Computed values

| Compound | Space group | System | Method | Remark | Result |
|---|---|---|---|---|---|
| tetragonal ZrAu₂ intermetallic | No. 139 | (110) face, d_slab = 12.5 Å | r2SCAN meta-GGA | - | work function 4.4 eV |
| orthorhombic Cs₂Cu₂ZrSe₄ (cesium copper zirconium selenide) | No. 21 | - | r2SCAN+rVV10 | - | bulk elastic modulus 32 GPa |
| body-centered cubic Li(110) on a rhombohedral MgCN₂(01-12) substrate, lattice match 2 | - | - | r2SCAN+rVV10 | this method failed a lab check: work of separation | separation work 0.461 J m⁻² |
| monoclinic Pb₂HgO₂Cl₂ | No. 12 | - | HSE06 hybrid DFT | - | absorption edge at α = 10 μm⁻¹ 4.071 eV; reflectance (589 nm) 15.21 %; RI at 589 nm 2.279; extinction coefficient κ (λ = 589 nm) 0.000; RI at 193 nm 2.223; extinction coefficient κ (λ = 193 nm) 1.268 |
| monoclinic diamminenickel(II) chloride | No. 12 | - | r2SCAN+U+rVV10 | - | elastic stiffness constant C46 4.1 GPa |
| anti-Th3P4-type Pr₄As₃ | - | - | r2SCAN+rVV10 | - | Bader volume averaged over Pr sites 22.6 Å³; Bader volume averaged over As sites 31.9 Å³ |
| YNiPb | Pnma | - | r2SCAN meta-GGA | - | mean Bader charge on yttrium atoms 1.64 e; mean Bader charge on nickel atoms -0.75 e; mean Bader charge on lead atoms -0.89 e |
| monoclinic niobium dioxide | No. 14 | conduction-band electrons | r2SCAN with spin–orbit coupling | The undoped crystal's own electrons and holes change the coefficient by 10 μV/K or more up to 10¹⁹ per cm³ at 600 K and up to 10²⁰ at 900 K, and the second set's often at heavier doping and lower temperature too. Those values hang on the gap, and on giving electrons and holes the same relaxation time. r2SCAN usually makes a gap too narrow. HSE06 gives these bands a gap of 1.16 eV | maximum PF/τ at 300 K 12 ×10¹⁰ W/(m K² s); maximum PF/τ at 600 K 37 ×10¹⁰ W/(m K² s); maximum PF/τ at 900 K 65 ×10¹⁰ W/(m K² s) |